First-principles data

Cu2HgBrCl2I [#1], biaxially strained by +0.8% in the (001) plane
functional: GFN1-xTB (tight binding)
energy difference ΔE with respect to the unstrained lattice: 0.291 meV atom⁻¹
average in-plane normal stress (+ tensile, − compressive): 0.205 GPa

AlBN2 [#26], (001) plane strained biaxially by +1%, remaining dimensions unchanged
functional: PBEsol
energy difference ΔE with respect to the unstrained lattice: 3.094 meV atom⁻¹
average in-plane normal stress (+ tensile, − compressive): 6.182 GPa